Calculated properties

r2SCAN run on LaPRh2 (Cmcm, orthorhombic) finished: resistivity times mean free path along worst axis = 26.1 ×10⁻¹⁶ Ω m²
r2SCAN run on PdRu2Zn9 (P4/mmm, tetragonal) finished: resistivity times mean free path along worst axis = 15.8 ×10⁻¹⁶ Ω m²
r2SCAN run on BaCu2Zn (R-3m, rhombohedral) finished: resistivity times mean free path along worst axis = 23.4 ×10⁻¹⁶ Ω m²
r2SCAN run on InSc2Se4 (Cmcm, orthorhombic) finished: resistivity times mean free path along worst axis = 179 ×10⁻¹⁶ Ω m²
r2SCAN run on Se8Ti4Zr (R-3m, rhombohedral) finished: resistivity times mean free path along worst axis = 59.4 ×10⁻¹⁶ Ω m², spin polarisation of current = -38 %
r2SCAN run on AlAu3La3Mg2 (Amm2, orthorhombic) finished: resistivity times mean free path along worst axis = 32.5 ×10⁻¹⁶ Ω m²
r2SCAN run on TaV2Pt (P42/mmc) finished: resistivity times mean free path along worst axis = 19.2 ×10⁻¹⁶ Ω m²
r2SCAN run on Rh2TcTi3 (P4/mmm, tetragonal) finished: resistivity times mean free path along worst axis = 19.0 ×10⁻¹⁶ Ω m²